{"compound": "Cu₂GaInTe₄", "space_group": "I4̄2m", "method": "DFT (PBEsol)", "lowest optical phonon frequency at Γ (imaginary shown as negative) [cm-1]": 48.08}
{"compound": "CsS₂Tb", "space_group": "R3̄m", "method": "r²SCAN+rVV10 and r²SCAN", "strongest infrared line wavenumber [cm-1]": 172, "integrated intensity of the strongest infrared absorption band [km/mol]": 1131, "IR intensity summed over all modes [km/mol]": 1462, "ωLO,max [cm-1]": 292}